Computed values

Be2Cd2SeTe3 in Amm2, orthorhombic by GGA-PBEsol => lowest zone-center optical phonon frequency (negative if imaginary) 35.55 cm-1
InScSe2 in R3m, rhombohedral by PET-OMAD-S (machine-learned potential) => lowest zone-center optical phonon frequency (negative if imaginary) 46.43 cm-1
GeLa2Ru in Amm2, orthorhombic by PET-OMat-S (machine-learned potential) => lowest zone-center optical phonon frequency (negative if imaginary) 70.11 cm-1
CdF4In2 in I4/mmm, tetragonal, +3.6% biaxial strain parallel to (001), zero out-of-plane strain by DFT-LDA => lowest zone-center optical phonon frequency (negative if imaginary) 48.76 cm-1
Zr3GeO8 in I-42m by GGA-PBEsol => lowest zone-center optical phonon frequency (negative if imaginary) 135.3 cm-1, mean phonon thermal conductivity κ_ph at a temperature of 300 K 4.279 W/mK, c-axis lattice thermal conductivity at 300 K 3.943 W/mK, directionally averaged lattice thermal conductivity at 300 K without isotope scattering 4.304 W/mK
Al2AsSb in P-4m2, tetragonal, +2.4% biaxial strain parallel to (001), zero out-of-plane strain by GGA-PBEsol => lowest zone-center optical phonon frequency (negative if imaginary) 80.11 cm-1
In4SSe2Te in Cm, monoclinic, (100) biaxial strain, ε = -4.5% by HSE06+D3(BJ) => lowest zone-center optical phonon frequency (negative if imaginary) 40.19 cm-1
H2HfSe in R3m, rhombohedral, (0001) biaxial strain, ε = -1.5% by rev-vdW-DF2 => lowest zone-center optical phonon frequency (negative if imaginary) 168.1 cm-1